Simulation summary

With r²SCAN, we obtain for In3Al3P5Sb [Cm] a frequency of the lowest Γ-point optical mode (negative values denote imaginary frequencies) of 53.12 cm⁻¹.
With GGA-PBEsol, we obtain for Ba$_2$CaPbSe$_4$ [P2/m, #10] a frequency of the lowest Γ-point optical mode (negative values denote imaginary frequencies) of 47.64 cm⁻¹, a mean high-frequency relative permittivity of 7.101 and a n$_∞$ (orientational average) of 2.665.
With GGA-PBEsol, we obtain for Be2CdHgS4 [I-4] a frequency of the lowest Γ-point optical mode (negative values denote imaginary frequencies) of 57.77 cm⁻¹, a mean high-frequency relative permittivity of 6.717, an average lattice thermal conductivity at 300 K of 4.162 W/m-K, a phonon thermal conductivity κ$_{ph}$ in the plane normal to c at 300 K of 4.508 W/m-K, a directionally averaged lattice thermal conductivity at 300 K without isotope scattering of 4.230 W/m-K and a n$_∞$ (orientational average) of 2.592.
Calculations on hcp elemental silver [P6$_3$/mmc, #194] with SCC-DFTB (tight binding) yield a frequency of the lowest Γ-point optical mode (negative values denote imaginary frequencies) of 39.58 cm⁻¹.
Calculations on SrAu$_2$GeS$_2$Se$_2$ [C2, #5] with r²SCAN yield a frequency of the lowest Γ-point optical mode (negative values denote imaginary frequencies) of 37.02 cm⁻¹.
With r²SCAN, we obtain for LaZnSi [P6$_3$/mmc, #194] a frequency of the lowest Γ-point optical mode (negative values denote imaginary frequencies) of 102.6 cm⁻¹.
Calculations on PtRh$_4$Ti$_5$ [P4/mmm, #123] with r²SCAN yield a frequency of the lowest Γ-point optical mode (negative values denote imaginary frequencies) of 49.34 cm⁻¹.
Calculations on LuMo$_5$ [P4/mmm, #123] (uniaxially strained by +1% along [100]) with r²SCAN (remark: doubtful) yield a frequency of the lowest Γ-point optical mode (negative values denote imaginary frequencies) of 63.70 cm⁻¹.
Calculations on NaAg$_3$ZrSe$_4$ [P$\bar{4}$3m, #215] (biaxially strained by -1% in the (111) plane) with GGA-PBEsol yield a frequency of the lowest Γ-point optical mode (negative values denote imaginary frequencies) of 38.37 cm⁻¹, a mean high-frequency relative permittivity of 6.031 and a n$_∞$ (orientational average) of 2.456.
Calculations on MgYCu$_2$ [P6$_3$/mmc, #194] with GGA-PBEsol yield a frequency of the lowest Γ-point optical mode (negative values denote imaginary frequencies) of 80.00 cm⁻¹, an e-ph resistivity at 300 K (I ∥ ab) of 24.49 μΩ cm, a phonon contribution to the c-axis resistivity at 300 K of 24.59 μΩ cm, an electron-phonon coupling parameter of 0.516 and an electron MFP at 300 K of 4.649 nm.
With MACE-MPA-0 (machine-learned potential), we obtain for Ag$_2$PS$_3$ (silver hexathiohypodiphosphate) [Imm2, #44] a frequency of the lowest Γ-point optical mode (negative values denote imaginary frequencies) of 46.09 cm⁻¹.
Calculations on Ca3Se2Te [P-3m1] (at 3 GPa) with GGA-PBEsol yield a frequency of the lowest Γ-point optical mode (negative values denote imaginary frequencies) of 91.25 cm⁻¹, an average lattice thermal conductivity at 300 K of 9.326 W/m-K, a phonon thermal conductivity κ$_{ph}$ in the plane normal to c at 300 K of 9.029 W/m-K, a κ$_L$ along the c axis at 300 K of 9.918 W/m-K and a directionally averaged lattice thermal conductivity at 300 K without isotope scattering of 9.807 W/m-K.
With r²SCAN, we obtain for TaTi2W3 [P4/mmm] a frequency of the lowest Γ-point optical mode (negative values denote imaginary frequencies) of 59.10 cm⁻¹.
Calculations on SrBi$_2$O$_4$ [C2/m, #12] (uniaxially strained by +2% along [001]) with r2SCAN+D3(BJ) yield a frequency of the lowest Γ-point optical mode (negative values denote imaginary frequencies) of 34.39 cm⁻¹.
With GGA-PBEsol, we obtain for Ta$_2$InC [P6$_3$/mmc, #194] a frequency of the lowest Γ-point optical mode (negative values denote imaginary frequencies) of 53.77 cm⁻¹.
Calculations on Y$_4$GaInN$_6$ [C2/m, #12] with PET-OMat-S (machine-learned potential) yield a frequency of the lowest Γ-point optical mode (negative values denote imaginary frequencies) of -110.6 cm⁻¹.